First-principles data

Calculations on Zr₂IrPtAuHg in Amm2 with r²SCAN yield a B_0 of 170 GPa.

With r²SCAN, we obtain for CaCuGa₅ in P4/mmm an imaginary part of the interband dielectric function at 0.5 eV of 76, an imaginary part of the interband dielectric function at 0.75 eV of 51, an imaginary part of the interband dielectric function at 1 eV of 43, an imaginary part of the interband dielectric function at 1.25 eV of 41, an imaginary part of the interband dielectric function at 1.5 eV of 36 and an imaginary part of the interband dielectric function at 2 eV of 30.

Calculations on La₃Al₅S₁₂ in Ia3̄d (temperature: 600 K) with r²SCAN yield a cubic anharmonicity of the forces at classical thermal amplitudes as a percentage of the harmonic term of 25, a four-phonon percentage of the total scattering rate of heat-carrying phonons of 5 and a Wigner coherence term as a percentage of total κ_L of 33.

Calculations on Ti6CN in P-31c with r²SCAN yield a relative change in cell parameter a (%) for a relative volume change of 1% of 0.35 and a linear strain along c (%) per 1% increase in volume of 0.31.

Calculations on Ba₂RuIrGa₆ in Fm3̄m with r²SCAN yield a ⟨V_Bader⟩(Ba) of 27.7 Å³, a ⟨V_Bader⟩(Ru) of 21.3 Å³, a ⟨V_Bader⟩(Ir) of 25.2 Å³ and a ⟨V_Bader⟩(Ga) of 20.8 Å³.

Calculations on Pt₂Cu₂Mn in R3̄m with r2SCAN+rVV10 (remark: not the ground state) yield a V/N of 13.7 A^3/atom.

With r2SCAN with HSE06 band edges, we obtain for gallium-site nickel in ordered Ga₀.₅Al₀.₅P in P4̄m2 a PL FWHM (300 K, electron capture, initial charge 0) of 0.30 eV.

Calculations on LaPtSn in P6̄m2 (-3.6% (112̄0) biaxial strain) with rMS-RPBEl yield an average DOS within approximately ±0.2 eV of the Fermi level of 0.449 states/eV per atom, an avg. Fermi velocity v_F of 4.698 10⁵ m/s and an average in-plane normal stress (+ tensile, − compressive) of -4.344 GPa.

With r²SCAN, we obtain for TlIr2F11 in Ibam a thallium electric field gradient (V_zz) of -3.56 ×10²¹ V/m².

Calculations on Li₂PuAlH₈ in P1̄ with HSE yield a computed band gap of 0.61 eV.

Calculations on V₄MoC₄ in I4/m with r²SCAN yield a formation enthalpy of -0.57 eV atom⁻¹.

Calculations on trirutile-type magnesium bismuthate with r²SCAN yield a V/N of 12.7 A^3/atom.

Calculations on RhBr3 in C2/m with r2SCAN+rVV10 yield an energy above the convex hull of 0.0 meV atom⁻¹, a cohesion energy of 3.13 eV atom⁻¹ and a density of 5.50 g/cm3. In the lab, it shows a density of 5.56 g/cm³ (monoclinic).

Calculations on Sc2Ni3P4 in P-4m2 with r²SCAN yield a density of electronic states at ε_F of 0.31 per eV per atom.

Calculations on Zr6NS in R32 with r²SCAN yield a plasma frequency ω_p of 1.60 eV, a Fermi velocity v_F (rms) of 1.81 ×10⁵ m/s, a ρ_0 × λ of 36.9 ×10⁻¹⁶ Ω m², a minimum plasma frequency of 1.43 eV, a ħω_p (max) of 1.68 eV and a figure of merit ρλ along the optimal transport axis of 34.7 ×10⁻¹⁶ Ω m².

With r2SCAN+rVV10, we obtain for Tl₂ThI₂Br₄ in C2/m an iodine electric field gradient (V_zz) of 5.23 ×10²¹ V/m², an asymmetry parameter of the electric field gradient at I of 0.34, a size of the I NMR quadrupolar coupling C_Q of 87.0 MHz, a position of the highest-frequency peak in the iodine NQR spectrum of 25.5 MHz, a bromine electric field gradient (V_zz) of 2.38 ×10²¹ V/m² and an asymmetry parameter of the electric field gradient at Br of 0.57.

Calculations on MnCr2Ti3(PO4)6 in P1 with r2SCAN+U yield a ⟨V_Bader⟩(Mn) of 9.6 Å³, a ⟨V_Bader⟩(Cr) of 11.9 Å³, a ⟨V_Bader⟩(Ti) of 6.9 Å³, a ⟨V_Bader⟩(P) of 2.8 Å³ and a ⟨V_Bader⟩(O) of 15.4 Å³.

Calculations on ScMgZn₁₀ in Pmmm with r²SCAN yield a scandium electric field gradient (V_zz) of 1.34 ×10²¹ V/m², an asymmetry parameter of the electric field gradient at Sc of 0.31, a size of the Sc NMR quadrupolar coupling C_Q of 7.11 MHz, a position of the highest-frequency peak in the scandium NQR spectrum of 1.51 MHz, a magnesium electric field gradient (V_zz) of 1.05 ×10²¹ V/m² and an asymmetry parameter of the electric field gradient at Mg of 0.11.

With r²SCAN, we obtain for La₃BiO₆ in R3̄ a density of 6.61 g/cm3, a signed distance to the hull of all other phases (positive above) of 56 meV atom⁻¹ and a cohesion energy of 6.17 eV atom⁻¹.

Calculations on Sc12HfAl3 in P4/mmm with r²SCAN yield an elastic tensor component C11 of 96.8 GPa, an elastic tensor component C12 of 47.9 GPa, an elastic tensor component C13 of 47.5 GPa, an elastic tensor component C33 of 102 GPa, an elastic tensor component C44 of 58.3 GPa and an elastic tensor component C66 of 56.1 GPa.

Calculations on CaAg₂Au₉ in R3̄m with r²SCAN yield a real part of the dielectric constant at a wavelength of 633 nm of -12 and an ε_2 at 633 nm of 13.

Calculations on Ba3Sb2P in P-62m with r²SCAN yield a V/N of 40.0 A^3/atom.

With r2SCAN+rVV10, we obtain for Pb2PdBr6 in P21/c a largest phonon frequency in the Brillouin zone of 250 cm-1, a maximum ω_LO(Γ) of 250 cm-1, a phonon band centre of 98 cm-1, a Debye temperature from the mean phonon frequency of 188 K, a largest phonon DOS gap of 53 cm-1 and a vibrational zero-point energy of 18.2 meV atom⁻¹.

Calculations on Sc3PdZn3Ge2 in P-62m with r²SCAN yield a Ge 4s orbital occupancy per atom of 1.5, a Ge 4s-band center vs. E_F (occupied states) of -9.08 eV, a Ge 4p orbital occupancy per atom of 3.7 and a Ge 4p-band center vs. E_F (occupied states) of -2.91 eV.

With r2SCAN+U shifted to the HSE06 gap, we obtain for MgNiMn₃O₈ in R3̄m a photon energy hν at the 1 per micron onset of direct absorption of 3.39 eV, a computed optical absorption onset relative to E_g of 0.16 eV, a photon energy hν at the 10 per micron onset of direct absorption of 3.76 eV, a direct contribution to the absorption coefficient at 589 nm of 0.00 per μm and an ideal PCE at 0.5 μm absorber thickness (direct transitions only) of 1.6 %.

With r2SCAN+U, we obtain for LiNiPtO4 in Imma a m_h* along b of 1.1 m0, a hole effective mass along [001] of 3.0 m0 and an effective hole mass parallel to a of 3.5 m0.

Calculations on ZrVSe4 in C2/m with r2SCAN+SOC yield a spin contribution to the magnetization of 0.09 T.

With r²SCAN, we obtain for Fe₄AlGe in Pmc2₁ a V/N of 12.4 A^3/atom.

Calculations on HfFe₂B₂ in I4/mmm (-0.75% (001) biaxial strain) with MACE-MPA-0 (machine-learned potential) yield a V/N of 10.3 A^3/atom.

With r²SCAN, we obtain for SrRh₂Sn₂ in P4/nmm a superconducting pairing gap of 0.025 meV, a superconducting London penetration depth of 64 nm, a coherence length in the superconducting state of 3000 nm, a Sommerfeld constant γ including the electron-phonon factor (1 + λ) of 7.5 mJ/(K² mol of formula units), a density of states at the Fermi level for both spins of 0.46 per eV per atom and a free-carrier plasma frequency of 3.6 eV.

With r2SCAN+SOC, we obtain for a neutral titanium monovacancy (next to 5 Nb and 5 Ti) in Ti₃Nb₂ in I4/mmm (25-atom supercell) an average DOS within approximately ±0.4 eV of the Fermi level of 1.301 states/eV per atom.

Calculations on nitrogen in an interstitial position in SrTiO₃ glass (mean across sites) with HSE (remark: this method failed its lab check; a learned potential made the glass) yield an effective correlation energy U for charge state 0 of 0.36 eV, an effective correlation energy U for charge state -1 of 0.97 eV and an effective correlation energy U for charge state -2 of -1.12 eV.